DFT results

[r2SCAN+rVV10] tetragonal Bi2 Cd1 Mg1 Rb2 (P-4m2): formation energy = -0.52 eV per atom